Calculated properties

| crystal | space group | case | functional | remark | result |
|---|---|---|---|---|---|
| tetragonal PdSe (100)/α-GaGeTe (0001) | - | - | r2SCAN+rVV10 | - | W_sep 0.42 J/m²; shortest interatomic distance across the interface 2.75 Å; interface dipole potential 0.95 eV |
| tetragonal ordered SrTe0.2Se0.8 | I4/m | (110) surface, SrSe-terminated, with SrSe and SrSe beneath, from the bulk band edges | r2SCAN+rVV10 | - | CBM depth below vacuum 2.2 eV |
| tetragonal Mg3IrAu2 intermetallic | P4/mmm | (110) surface, 11.0 Å film | r²SCAN | - | nearest-neighbor distance averaged over all atoms 2.724 Å; distance between the top and bottom atomic planes of the slab 9.080 Å; minimum interatomic distance 2.601 Å |
| monoclinic bismuth iron protactinium oxide (BiFePaO5) | C2/c | - | r2SCAN+U | - | number of electrons in occupied 6d states per Pa atom 1.6; DOS-weighted average of E − E_VBM over occupied Pa 6d states -4.55 eV; number of electrons in occupied 5f states per Pa atom 1.5; DOS-weighted average of E − E_VBM over occupied Pa 5f states -2.98 eV; number of electrons in occupied 2p states per O atom 4.8; DOS-weighted average of E − E_VBM over occupied O 2p states -3.52 eV |
| TiNb2AlC2 | P63/mmc | on the lattice of TiMo2AlC2 | HSE06 | - | elastic tensor component C33 477.1 GPa; elastic tensor component C44 202.2 GPa; Poisson's ratio from the Hill-averaged bulk and shear moduli 0.235; longitudinal acoustic velocity (polycrystalline average) 9.049 km/s; vt (polycrystal) 5.322 km/s; θD from the mean sound velocity 769.9 K |
| rhombohedral Cs2SN2 | R-3m | - | MS2 | doubtful: it includes the strain energy of another functional's geometry | ΔEf -0.7 eV per atom |
| cubic ordered Cd0.25Zn0.75Se | P-43m | free holes | HSE06 + SOC | - | thermoelectric power (TEP) at 900 K with doping of 1e+18 per cubic centimetre 675 μV K⁻¹; thermoelectric power (TEP) at 900 K with doping of 1e+19 per cubic centimetre 477 μV K⁻¹; thermoelectric power (TEP) at 900 K with doping of 1e+20 per cubic centimetre 285 μV K⁻¹; thermoelectric power (TEP) at 900 K with doping of 1e+21 per cubic centimetre 130 μV K⁻¹ |
| tetragonal barium iron oxide (Ba2FeO4) | I4/mmm | - | r2SCAN+U | - | reflectance at 450 nm 21 %; reflectance at 550 nm 21 %; reflectance at 633 nm 18 %; reflectance at 650 nm 18 % |
| monoclinic Tl2CdP2O7 | C2/c | - | r²SCAN | - | principal EFG component Vzz at the Tl site -7.35 ×10²¹ V/m²; EFG asymmetry parameter η at the Tl site 0.51; principal EFG component Vzz at the Cd site 5.91 ×10²¹ V/m²; EFG asymmetry parameter η at the Cd site 0.49; principal EFG component Vzz at the P site 6.13 ×10²¹ V/m²; EFG asymmetry parameter η at the P site 0.14 |
| trigonal Ti3Mn2In intermetallic | P3m1 | double counting: fixed, bands: pbesol, kelvin: 600 | PBEsol+DMFT at 600 K with a fixed double counting | - | proportion of states on the magnetic ions at the poorer edge of the DMFT band gap, defined as 0 if the gap is absent or set by a broad band 0.00 % |
| rhombohedral Ti2TaMo2 intermetallic | R-3m | - | r²SCAN | - | abs(CQ) for Ta 401 MHz; highest nuclear quadrupole resonance frequency of tantalum 85.9 MHz; principal EFG component Vzz at the Mo site -2.25 ×10²¹ V/m²; EFG asymmetry parameter η at the Mo site 0.00; abs(CQ) for Mo 1.20 MHz; highest nuclear quadrupole resonance frequency of molybdenum 0.359 MHz |
| tetragonal tantalum tungsten molybdenum nitride (Ta2WMo3N4) | P4mm | (110) surface, 4.2 Å film | r2SCAN+SOC | - | electron work function 3.4 eV |
| monoclinic In3SbS6 | P21/m | free holes | r2SCAN + SOC | - | (PF/τ)_max (300 K) 7.7 ×10¹⁰ W/(m K² s); (PF/τ)_max (600 K) 15 ×10¹⁰ W/(m K² s); (PF/τ)_max (900 K) 20 ×10¹⁰ W/(m K² s) |
| KNaNdTaO5 | P4/nmm | - | GW (G₀W₀@r2SCAN) | 4f levels left out | theoretical band gap Eg 5.8 eV |
| tetragonal MnIn2 intermetallic | P4/mmm | - | PBEsol | - | longitudinal acoustic velocity (polycrystalline average) 4.297 km/s; vt (polycrystal) 2.487 km/s; θD from the mean sound velocity 300.9 K |
| Hf2ZrGa | P4/mmm | - | r²SCAN | - | hafnium 5d density of states at the Fermi energy per eV per hafnium atom 0.74; zirconium 4d density of states at the Fermi energy per eV per zirconium atom 0.87; gallium 4s density of states at the Fermi energy per eV per gallium atom 0.019; gallium 4p density of states at the Fermi energy per eV per gallium atom 0.23 |